Crystal & Symmetry & Theory & Result \\
\hline
Cu₄AlVO₆ & F222, orthorhombic & SevenNet-l3i5 (machine-learned potential) & volume of the unit cell (96 atoms) 955.8 Å³ \\
LiReO₄ & I4₁cd, tetragonal & r2SCAN meta-GGA & volume of the unit cell 1408 Å³; number of formula units Z 16 \\
MgCd₄S₂Te₃ & R3m, rhombohedral & DFT (PBEsol) & volume of the unit cell (hexagonal axes) 898.4 Å³; number of formula units Z 3 \\
Na₂O₂ & P6̄2m, hexagonal & r²SCAN0 & volume of the unit cell 142.3 Å³; number of formula units Z 3 \\
Ti2Mo3Co3 & Amm2 & PET-OMat-S (machine-learned potential) & volume of the unit cell 223.0 Å³; number of formula units Z 2 \\
RuRh & R-3m & PET-OMAD-S (machine-learned potential) & volume of the unit cell (hexagonal axes) 80.39 Å³; number of formula units Z 3 \\
BaSr₂Zr₃O₉ & P3̄m1, trigonal & rigid-ion Morse (force field) & volume of the unit cell (Z = 1) 217.7 Å³ \\
TaNi₂ & Fd3̄m, cubic & SevenNet-l3i5 (machine-learned potential) & volume of the unit cell (24 atoms) 308.9 Å³ \\
CsSiN2H & Cmce & r²SCAN+rVV10 & volume of the unit cell (Z = 8) 610.4 Å³; volume per atom 15.26 Å³ \\
Sr2TiVO6 & P4/mmm & DFT (PBEsol) & volume of the unit cell (10 atoms) 114.8 Å³; volume per atom 11.48 Å³ \\
PrCdCo₂O₆ & R32, rhombohedral & r2SCAN meta-GGA & volume of the unit cell (hexagonal axes, Z = 3) 319.8 Å³ \\
MgLi₂SiS₂Se₂ & C2, monoclinic & PET-MAD-S 1.6 (machine-learned potential) & volume of the unit cell (16 atoms) 345.6 Å³ \\
RbBiO₃ & Pm3̄m, cubic & DFT (PBEsol) & volume of the unit cell (Z = 1) 77.33 Å³ \\
HfTiNbSnB₅ & P6̄m2, hexagonal & r2SCAN meta-GGA & volume of the unit cell (18 atoms) 202.5 Å³ \\
W2S & P4/nmm & rVV10 & volume of the unit cell 102.3 Å³; number of atoms in the cell 6 \\
Fr2KLuI6 & Fm-3m & SCAN+rVV10 & volume of the unit cell (40 atoms) 1926 Å³ \\
Ta₃Fe₂Si & Cmcm, orthorhombic & r2SCAN meta-GGA & volume of the unit cell 350.6 Å³; number of atoms in the cell 24 \\
EuNbO₃ & Imma, orthorhombic & r2SCAN meta-GGA & volume of the unit cell (Z = 4) 259.2 Å³ \\
CsKF2 & P4/mmm & PET-MAD-S 1.6+D3(BJ) (machine-learned potential) & volume of the unit cell 92.79 Å³; number of formula units Z 1 \\
LaMgCo₄ & P6₃mc, hexagonal & r2SCAN meta-GGA & volume of the unit cell (12 atoms) 186.2 Å³ \\
MnZn₄Ga₈ & Immm, orthorhombic & DFT (PBEsol) & volume of the unit cell (26 atoms) 404.2 Å³; volume per atom 15.55 Å³ \\
In₂GaP₃ & Imm2, orthorhombic & SevenNet-0 (machine-learned potential) & volume of the unit cell (Z = 2) 293.2 Å³ \\
Li2AcAlTe3S & Cm & MACE-MPA-0 (machine-learned potential) & volume of the unit cell (16 atoms) 453.6 Å³ \\
WN2 & Fd-3m & r2SCAN meta-GGA & volume of the unit cell (Z = 8) 614.9 Å³ \\